{"formula": "TlMo3Se3", "sg": "P63/m", "xc": "DFT (r2SCAN)", "incompressibility [GPa]": 41}
{"formula": "Nb7Ni6 μ phase", "xc": "DFT (r2SCAN)", "average Nb vibrational frequency ω_av [cm^-1]": 165, "average Ni vibrational frequency ω_av [cm^-1]": 201}